DFT results

DFT-PBEsol predicts that Co4Fe3Ni [P-4m2] (remark: doubtful) has a density of states N(E) averaged over approximately E_F ± 0.2 eV of 1.041 states/eV per atom, a spin polarisation near the Fermi level of -54.72 % and a largest local spin magnetic moment μ_spin of 2.558 μ_B.
DFT-r2SCAN gives Ru3Si [Fm-3m] a density of states N(E) averaged over approximately E_F ± 0.2 eV of 0.891 states/eV per atom, an average v_F of 2.679 10⁵ m/s, a spin polarisation near the Fermi level of 30.53 % and a largest local spin magnetic moment μ_spin of 1.744 μ_B.
DFT-PBEsol predicts that D022 NbNi3 (-1% uniaxial strain along [001]) has a density of states N(E) averaged over approximately E_F ± 0.2 eV of 0.420 states/eV per atom, an average v_F of 4.017 10⁵ m/s, an E_strain of 0.837 meV/atom and an applied uniaxial stress (σ > 0 for tension) of -2.164 GPa.
DFT (LDA) predicts that TaC (tantalum carbide) [P-62m] (on the lattice of TaN) has a density of states N(E) averaged over approximately E_F ± 0.2 eV of 0.682 states/eV per atom.
DFT-PBEsol gives BaBiO6Pd [P312] a density of states N(E) averaged over approximately E_F ± 0.2 eV of 0.963 states/eV per atom, a Hill shear modulus of 29.06 GPa, an isotropic Young's modulus in the Voigt–Reuss–Hill (VRH) scheme of 78.16 GPa, an elastic constant C11 of 154.3 GPa, an elastic constant C12 of 95.18 GPa and an elastic constant C13 of 53.74 GPa.
DFT-r2SCAN gives B2ScW [Amm2] a density of states N(E) averaged over approximately E_F ± 0.2 eV of 0.320 states/eV per atom, an average v_F of 5.075 10⁵ m/s, a directionally averaged bare plasma frequency of 4.695 eV and a directionally averaged resistivity–mean free path product of 12.91 10⁻¹⁶ Ω m².
AM05 gives As2BiLa4Sb [P2/m] a density of states N(E) averaged over approximately E_F ± 0.2 eV of 0.150 states/eV per atom.
DFT-PBEsol gives 1T-NbS2 [P-3m1] (at 0.5 GPa) a density of states N(E) averaged over approximately E_F ± 0.2 eV of 0.606 states/eV per atom and an average v_F of 4.443 10⁵ m/s.